First-principles data

Within r2SCAN, CaPtGe₂ (Cmcm) is found to have a calculated E_gap of 0.00 eV.

Within HSE06, InSbTe₂ (P4/mmm) is found to have a calculated E_gap of 0.00 eV.

Within HSE06, ZnSnF6 (R-3) is found to have a calculated E_gap of 4.14 eV.

Within HSE06, the (100) surface of Co2Pt (C2/m) (15.4 Å film) is found to have a calculated E_gap of 0.00 eV.

Within HSE06, ScNbN₂ (Pnma) is found to have a calculated E_gap of 0.00 eV.

In experiments on unstrained SrGa2O4 (phase not stated), the optical gap is 4.7 eV (optical absorption). SrGa₂O₄ (P2₁/m) (constrained to the SrIn₂O₄ lattice) was studied in AM05, where its calculated E_gap equals 1.99 eV.

C13H8AgF3N2O3S2 (P-1) was studied in HSE06, where its calculated E_gap equals 3.41 eV.

In₂Ga₂N₃As (Pmm2) ((010) biaxial strain, ε = +3.6%) was studied in HSE06, where its calculated E_gap equals 0.00 eV.

Within r2SCAN, BaCoN (Pnma) is found to have a calculated E_gap of 0.20 eV.

Within HSE06, corundum-type Mg₄Ta₂O₉ (under an applied pressure of 6 GPa) is found to have a calculated E_gap of 5.99 eV.

Within r2SCAN, Na₂AlNiO₄ (P2/m) (remark: not the ground state) is found to have a calculated E_gap of 0.00 eV.

Within HSE06, Zr₆CO₂ (P3̄1m) is found to have a calculated E_gap of 0.00 eV.

Within HSE06, ZnInPO (Pmc2₁) (uniaxial strain ∥ [100]: -1.5%) (remark: doubtful) is found to have a calculated E_gap of 0.33 eV.

Within B3LYP, K₄Nb₂S₁₁ (Pca2₁) (r2SCAN+rVV10 optimized structure) is found to have a calculated E_gap of 2.69 eV.

Within HSE06, CaVO₃ (P4mm) is found to have a calculated E_gap of 2.59 eV.

C₆H₈AgBF₄N₄ (P1̄) was studied in HSE06, where its calculated E_gap equals 4.78 eV.

Sr₄SnTe₅ (I4/mmm) (uniaxial strain ∥ [001]: -0.75%) was studied in SG4, where its calculated E_gap equals 0.79 eV.

Within HSE06, Eu₂CdBi₂ (Cmc2₁) (remark: doubtful: it relaxed to a cell whose proportions differ from the given one's by over 8%) is found to have a calculated E_gap of 0.24 eV.

Within HSE06, Cs₅HF₄ (C2/m) is found to have a calculated E_gap of 4.69 eV.

Zn₂GeTe₄ (I4̄2m) was studied in SCAN0, where its calculated E_gap equals 2.09 eV.

Within r2SCAN+rVV10, C₁₁H₁₈CdO₁₀ (P1̄) is found to have a calculated E_gap of 4.07 eV.

Within HSE06, Zn₃Fe₂Al₄O₁₂ (C2/m) is found to have a calculated E_gap of 3.48 eV.

Li₂MnVSe₄ (P2/m) was studied in HSE06, where its calculated E_gap equals 0.00 eV.

When LiCuS (phase not stated) is measured, the optical gap is 2.5 eV (assuming forbidden direct transition, sputtered film, optical transmission and reflection). LiCuS (P6̄m2) was studied in HSE06, where its calculated E_gap equals 0.85 eV.

Within SCAN, LiHfPd₂ (Fm3̄m) is found to have a calculated E_gap of 0.00 eV.

Within HSE12s, the (101) face of BaSr₂In₃ (P4/mmm) (film thickness 7.7 Å) is found to have a calculated E_gap of 0.00 eV.

Within r2SCAN, L12 ScAl₃ (Pm3̄m) is found to have a calculated E_gap of 0.00 eV.

Within HSE06, La₂YScSb₄ (P2/m) is found to have a calculated E_gap of 0.00 eV.

Within LAK, Cd2Hg2ZnSe5 (Imm2) is found to have a calculated E_gap of 0.57 eV.

Within HSE06, C₂H₄N₆O₂ (C2/c) is found to have a calculated E_gap of 2.80 eV.

Within HSE06, Na2MgZrS4 (P2/m) (on the lattice of Na2MgZrSe4) is found to have a calculated E_gap of 2.27 eV.

parahilgardite (Ca₂B₅O₉Cl·H₂O) was studied in HSE06, where its calculated E_gap equals 7.06 eV.